First-principles data

formula; space group; system; functional; remark; result
(11-20) Hf4CN3 surface; P-3m1, #164; 7.9 Å thin film; vdW-DF2; doubtful: it includes the strain energy of another functional's geometry; surface energy γ 2.41 J m⁻²
beta-trilithium tantalate; C2/c, #15; lithium-on-tantalum antisite (Li_Ta), optimal growth conditions for forming the defect; r²SCAN with HSE06 band edges; -; defect formation energy ΔH_D,q (q = -4, E_F = E_V) 14.53 eV
Cd3GeSe2F6; C2/m, #12; -; r2SCAN; -; "d_NN(Ge–F) 1.81 Å; d_NN(Cd–Se) 2.53 Å"
InAu6O8Cl; Fm-3m, #225; -; r2SCAN; -; mean atomic volume 15.2 A^3/atom
(1 1 0) Au2Tl2P2Se6 surface; C2/m, #12; Se-terminated, with Tl beneath, from the bulk band edges; HSE06; -; E_vac − E_CBM 3.98 eV
CsHS; P21/m; -; LDA; -; mean atomic volume 27.0 A^3/atom
CaSe4Br6; P-1; -; r²SCAN+rVV10; -; energy separation between the two highest valence bands 0.10 eV
LTON; I212121, #24; -; r²SCAN with spin–orbit coupling; -; "energy separation of the spin-split valence bands 14 meV; conduction-band spin splitting 6 meV; linear spin-splitting coefficient of the conduction band 0.14 eV Å"
Tl3IClF; P21/m, #11; -; r²SCAN+rVV10; -; "absolute value of eQV_zz/h at the chlorine nucleus 2.44 MHz; highest NQR transition frequency for Cl 1.29 MHz; zz component of the F electric-field-gradient tensor in its principal axis system 1.79 ×10²¹ V/m²; electric field gradient asymmetry η at the fluorine nucleus 0.31"
NpLaN3; Imma, #74; -; r²SCAN shifted to the HSE06 gap; -; "calculated excess of the optical onset over the energy gap 0.55 eV; threshold energy for direct absorption of 10 per micrometer 2.47 eV; coefficient of direct absorption for 589 nm light 0.36 per μm; photovoltaic efficiency limit of a 0.5 μm film from direct optical transitions 14.4 %"
NdRbO2; R-3m, #166; temp. 600 K; r2SCAN; -; "grain-interior phonon thermal conductivity parallel to a at 100 nm grain size 2.8 W/(m·K); lattice thermal conductivity along the b axis within a single 100 nm grain 2.8 W/(m·K); single-grain lattice thermal conductivity κ_l (c axis, 100 nm grain) 1.2 W/(m·K)"
BaNb4O6; P4/mmm; -; r2SCAN; -; "λ × mean-squared phonon energy from r2SCAN (SOC correction included, if any) 352 meV²; logarithmic average phonon frequency ω_log in r2SCAN, including any spin-orbit correction 29.5 meV"
La2Ca3Sb3O14; C2/m, #12; -; r2SCAN; -; "modulus of elasticity in shear 79 GPa; E 199 GPa"
MgTeO4; I-4; -; HISS; -; "calculated E_g^dir 6.263 eV; VRH shear modulus G 7.27 GPa; Young's modulus E in the Hill approximation 17.69 GPa; elastic stiffness coefficient c11 27.93 GPa; elastic stiffness coefficient c12 -5.18 GPa; elastic stiffness coefficient c13 7.27 GPa"
Si(110) covered by Y3Au2; -; -; r²SCAN with HSE06 band edges; this method failed its lab check; "n-type Schottky barrier height 0.47 eV; p-type Schottky barrier height 0.65 eV"
Bi3TiNbO9; P21; -; r2SCAN; -; "11 component of the elastic stiffness tensor in Voigt notation 184 GPa; 12 component of the elastic stiffness tensor in Voigt notation 10.4 GPa; 13 component of the elastic stiffness tensor in Voigt notation 61.9 GPa; 22 component of the elastic stiffness tensor in Voigt notation 142 GPa; 23 component of the elastic stiffness tensor in Voigt notation 40.2 GPa; 33 component of the elastic stiffness tensor in Voigt notation 123 GPa"
AlSc2N; P63/mmc, #194; -; r2SCAN; -; "interband part of Im ε(ω) at a photon energy of 3 eV 7.9; interband part of Im ε(ω) at a photon energy of 5 eV 7.3"
MnAgOTe; P4/nmm, #129; -; r²SCAN with spin–orbit coupling; -; tellurium orbital moment m_orb for S ∥ c 0.000 μB
CrInO4; Cmcm, #63; double counting: following, bands: r2scan, kelvin: 600; r²SCAN+DMFT at 600 K; -; magnetic-ion share of the DOS at whichever edge of that gap has the smaller share 0.00 %
NdLi3Sb2; P-3m1, #164; -; r2SCAN; -; "modulus of elasticity in shear 34.9 GPa; E 83.2 GPa; Poisson's ratio σ 0.19; mass density 5.05 g/cc; bulk modulus 45.0 GPa; elastic anisotropy (universal index) 1.0"
Ga2Mg2CaN4; Cm, #8; temp. 300 K; r2SCAN; -; "lattice thermal conductivity along the a axis 7.2 W/(m·K); κ_ph ∥ b 14 W/(m·K); κ_lat (c axis) 7.9 W/(m·K)"
SrLi2Rb2F7; C2/m, #12; -; HSE06; -; largest sphere-integrated F moment magnitude 0.53 μB
Ba3LaTe4; Cmmm; -; r²SCAN+rVV10; -; heat of formation -2.02 eV atom⁻¹
CrLaBa2O6; C2/m, #12; -; r²SCAN+U; -; "E above hull 146 meV/atom; mass density 6.21 g/cc"